Calculated properties

| Formula | Space group | Method | Remark | DFT-r2SCAN energy of side-by-side CH₄ dissociation products [eV] |
|---|---|---|---|---|
| tetragonal PtSiTh (112) | I4₁md | r2SCAN meta-GGA | on the Pt side of (112), nearest to Pt and Th | 0.28 |